{"compound": "SrTeS2", "space_group": "C2/c, monoclinic", "system": "electron carriers", "method": "HSE06 + SOC", "max. power factor/τ (Seebeck magnitude ≥ 100 μV/K, T = 300 K) [×10¹⁰ W/(m K² s)]": 5.6, "max. power factor/τ (Seebeck magnitude ≥ 100 μV/K, T = 600 K) [×10¹⁰ W/(m K² s)]": 36}
{"compound": "NASICON-type MgTi4(PO4)6", "method": "r2SCAN", "ΔE_hull [meV/atom]": 0.0, "cohesive energy per atom [eV per atom]": 5.91, "density ρ [g/cc]": 2.99}
{"compound": "Ir2CdAl", "space_group": "P4/mmm, tetragonal", "system": "constrained to the Ir2ZnAl lattice", "method": "r2SCAN", "remark": "doubtful", "average electron speed at the Fermi level [10⁵ m/s]": 8.822}
{"compound": "Sr2Cu4Sb3As", "space_group": "P-4m2, tetragonal", "method": "r2SCAN", "number of electrons in occupied 4s states per As atom": 1.9, "normalized first moment of the occupied As 4s projected density of states about EF [eV]": -10.90, "number of electrons in occupied 4p states per As atom": 4.0, "normalized first moment of the occupied As 4p projected density of states about EF [eV]": -3.39}
{"compound": "Si2N2O(010) (Cmc2_1)/InF3(0001) (R-3c) interface", "method": "r²SCAN+rVV10", "interfacial work of separation [J/m2]": 1.76, "closest atomic contact across the interface [Å]": 1.61, "interface dipole potential [eV]": 0.510}
{"compound": "TiTaRhAu", "space_group": "P4mm, tetragonal", "method": "r2SCAN", "Drude plasma frequency [eV]": 3.49, "r.m.s. Fermi speed [×10⁵ m/s]": 3.96, "resistivity–mean free path product (ρλ) [×10⁻¹⁶ Ω m²]": 16.8, "min. plasma freq. [eV]": 2.21, "largest intraband plasma frequency [eV]": 3.98, "resistivity × MFP along the best axis [×10⁻¹⁶ Ω m²]": 12.9}
{"compound": "CsAuHgTe2", "space_group": "Cmme", "method": "PBEsol", "computed minimum direct band gap [eV]": 1.011}
{"compound": "Li4ZnMnO6", "space_group": "C2", "method": "HSE06", "computed minimum direct band gap [eV]": 1.29}
{"compound": "baddeleyite-type HfO2", "system": "In-Cu pair (In_Hf–Cu_i)", "method": "HSE06", "remark": "the host may rearrange around In_Hf–Cu_i(-3); some electrons of In_Hf–Cu_i(-3) may be the host's own; a lower state of In_Hf–Cu_i(-3) may be missing", "binding energy Eb (positive if bound) for In_Hf^{-1} + Cu_i^{-1} + e⁻ → (In_Hf–Cu_i)^{-3} [eV]": 0.49}
{"compound": "Y6Ni2In", "space_group": "Immm, orthorhombic", "method": "r2SCAN", "interband imaginary permittivity ε″ at 0.5 eV": 53, "interband imaginary permittivity ε″ at 0.75 eV": 43, "interband imaginary permittivity ε″ at 1 eV": 39, "interband imaginary permittivity ε″ at 1.25 eV": 33, "interband imaginary permittivity ε″ at 1.5 eV": 24, "interband imaginary permittivity ε″ at 2 eV": 16}
{"compound": "SrCaPd2Ga", "space_group": "P2, monoclinic", "system": "m/n superlattice, m = 2, n = 2", "method": "GAM", "remark": "doubtful: it includes the strain energy of another functional's geometry", "enthalpy of formation [eV per atom]": -0.45}
{"compound": "Zr2CoN", "space_group": "Cmcm, orthorhombic", "method": "r2SCAN", "maximum local spin magnetic moment μ_spin within a sphere [Bohr magnetons]": 1.11}
{"compound": "Hg2Ge2AsP3", "space_group": "C2, monoclinic", "method": "r2SCAN", "bulk elastic modulus [GPa]": 71}
{"compound": "La3Y2Co2", "space_group": "C2/m", "method": "r2SCAN", "dNN(Y–Co) [Å]": 2.84, "dNN(La–Co) [Å]": 2.93}
{"compound": "CdSiAsP", "space_group": "Cc", "method": "r2SCAN", "Cd-site Vzz [×10²¹ V/m²]": 6.78, "cadmium electric field gradient (EFG) asymmetry parameter": 0.10, "Si-site Vzz [×10²¹ V/m²]": 0.31, "silicon electric field gradient (EFG) asymmetry parameter": 0.93, "As-site Vzz [×10²¹ V/m²]": -13.6, "arsenic electric field gradient (EFG) asymmetry parameter": 0.77}
{"compound": "KO3", "space_group": "I4/mcm", "method": "r2SCAN", "K-projected mean phonon frequency [1/cm]": 120, "O-projected mean phonon frequency [1/cm]": 376}
{"compound": "Ba2Ag2In", "space_group": "P4/mbm, tetragonal", "method": "r2SCAN", "Ba-site Vzz [×10²¹ V/m²]": -3.80, "barium electric field gradient (EFG) asymmetry parameter": 0.99, "absolute value of the nuclear quadrupole coupling constant of barium [MHz]": 21.7, "highest Ba NQR frequency [MHz]": 12.5, "Ag-site Vzz [×10²¹ V/m²]": 10.3, "silver electric field gradient (EFG) asymmetry parameter": 0.28}
{"compound": "KHf2(AsO4)3", "space_group": "R-3c, rhombohedral", "method": "r2SCAN", "ΔE_hull [meV/atom]": 0.0, "cohesive energy per atom [eV per atom]": 5.44, "density ρ [g/cc]": 4.65, "SOC-corrected formation energy [eV per atom]": -2.311}
{"compound": "ScMgB", "space_group": "P-3m1, trigonal", "method": "r2SCAN", "avg. Bader vol. (Sc) [Å^3]": 13.1, "avg. Bader vol. (Mg) [Å^3]": 25.2, "avg. Bader vol. (B) [Å^3]": 11.8}
{"compound": "PmDyV2O8", "space_group": "I-4m2", "method": "HSE06", "remark": "4f levels left out", "computed minimum direct band gap [eV]": 4.50}
{"compound": "HgZnSe2", "space_group": "Pmn21", "method": "r²SCAN + SOC", "remark": "The undoped crystal's own electrons and holes change the coefficient by 10 μV/K or more up to 10¹⁹ per cm³ at 600 K and up to 10¹⁹ at 900 K, and the second set's often at heavier doping and lower temperature too. Those values, of which some even have their sign reversed, hang on the gap, and on giving electrons and holes the same relaxation time. r2SCAN usually makes a gap too narrow", "ratio of electrical conductivity to relaxation time at 600 K without doping [×10¹⁸ per Ω m s]": 0.15, "ratio of electrical conductivity to relaxation time at 900 K without doping [×10¹⁸ per Ω m s]": 0.67}
{"compound": "MnCo3Si4", "space_group": "R3, rhombohedral", "method": "r2SCAN", "shear modulus [GPa]": 140, "elastic modulus (E) [GPa]": 349, "negative ratio of transverse to axial strain": 0.25, "density ρ [g/cc]": 6.61, "bulk modulus [GPa]": 229, "universal elastic anisotropy index": 0.03}
{"compound": "alpha-alane (AlH3)", "system": "for T = 600 K", "method": "r2SCAN", "lattice thermal conductivity κL in the a direction [W/m-K]": 26, "κL along b [W/m-K]": 26, "c-axis lattice thermal conductivity [W/m-K]": 39}
{"compound": "TaN-ended Ta2N(10−11)–Os(0001) interface", "method": "r²SCAN+rVV10", "interfacial work of separation [J/m2]": 3.59, "min(W_sep, 2γ_metal) [J/m2]": 3.59, "equilibrium wetting angle θeq [degrees]": 90.8, "interfacial separation [Å]": 2.09}
{"compound": "ZrH2I2Br2", "space_group": "C2/m, monoclinic", "method": "r²SCAN+rVV10", "b-axis electron effective mass [m0]": 0.27, "electron effective mass along [100] [m0]": 4.4}
{"compound": "EuPb3", "space_group": "Pm-3m, cubic", "method": "r²SCAN+U", "paramagnetic Curie–Weiss temperature [K]": -97, "magnon energy bandwidth [meV]": 4.4, "highest magnon speed [km s⁻¹]": 3.3, "measured": "Curie-Weiss temperature -57 K"}
{"compound": "Rb2Cu2TiS4", "space_group": "P42/mcm", "system": "Al on Ti's site, in the growth that favours it most", "method": "r²SCAN with HSE06 band edges", "remark": "further charges may be stable", "formation energy E_f of the defect with charge 0 for a Fermi level at the top of the valence band [eV]": 0.76, "formation energy E_f of the defect with charge -1 for a Fermi level at the top of the valence band [eV]": 1.66}
{"compound": "InSb(111)A (F-43m) on top of BaI2(001) (Pnma)", "method": "r²SCAN+rVV10 with HSE06 band edges", "valence-band offset (InSb minus BaI2) [eV]": 2.00, "conduction-band offset (InSb minus BaI2) [eV]": -1.81}
{"compound": "RbSc15O4", "space_group": "P-6m2, hexagonal", "method": "r2SCAN", "bulk elastic modulus [GPa]": 69}
{"compound": "Cs3RhF6", "space_group": "C2/m, monoclinic", "system": "[010] axis strained uniaxially by +2%", "method": "r2SCAN", "maximum distance from Rh to its first-shell neighbors [Å]": 1.995, "mean transverse normal strain [%]": -0.727}
{"compound": "Zr3Mo2Si3C", "space_group": "P6_3/mcm, hexagonal", "method": "r2SCAN", "volume [Å³ per atom]": 15.3}
{"compound": "BaLaAuO4", "space_group": "I4mm", "method": "r2SCAN", "enthalpy of formation [eV per atom]": -2.10}